First-principles data

DFT (r2SCAN) gives the (310) surface of Be2SiS2Br4 in Ibam a surface energy per unit area of 0.03 J m-2.
DFT (r2SCAN) predicts that Y3Ag in P4/mmm, No. 123 has an unscreened intraband plasma energy of 3.09 eV, a smallest eigenvalue of the unscreened plasma frequency tensor of 2.22 eV, a lowest plasmon energy of 11.72 eV, a LSPR quality factor −ε′/ε″ (λ = 633 nm) of 0.26, an absorptance averaged over the solar spectrum in the opaque limit of 46 % and a luminous transmittance of a 10 nm thick film of 37 %.
DFT (r2SCAN) predicts that ZnIn2GeN4 in I-42m, No. 121 has an electronic part of the relative permittivity (εel) of 7.02, an ε_ion of 5.35, a refractive index n of 2.65, a birefringence Δn of 0.005, a below-bandgap Fresnel reflectance of 0.204 and an electronic contribution to the polarizability of 17.1 Å³ per formula unit.
r2SCAN+rVV10 predicts that MnTa3Se8 in Imm2, No. 44 has an unsigned on-site spin magnetic moment (Mn, w/ SOC) of 2.91 Bohr magnetons and a total ms (with SOC) of 1.27 μB per formula unit.
r2SCAN+rVV10 gives Y8GaGe3Te4 in R-3m, No. 166 an orbital-resolved DOS at EF for Te 5p (eV⁻¹ per Te atom) of 0.082.
r2SCAN+rVV10 predicts that Ba2Au2Bi3 in C2/m, No. 12 has an orbital-resolved DOS at EF for Ba 5d (eV⁻¹ per Ba atom) of 0.31, an orbital-resolved DOS at EF for Au 5d (eV⁻¹ per Au atom) of 0.060, an orbital-resolved DOS at EF for Bi 6s (eV⁻¹ per Bi atom) of 0.021 and an orbital-resolved DOS at EF for Bi 6p (eV⁻¹ per Bi atom) of 0.34.
r2SCAN+rVV10 predicts that an α-Mg3Sb2(0001) slab (half a plane of Mg termination above Sb) has a mean in-plane tensile surface stress of -1.2 N/m.
r2SCAN+rVV10 with HSE06 band edges gives P6/mmm NdGa2(0001) on P63mc CdSe(0001)B, fit 3 (remark: this method failed a lab check: a barrier's change between two metals on one substrate; 4f levels left out) a Schottky barrier to the conduction band of 0.0884 eV and a Schottky barrier to the valence band of 1.37 eV.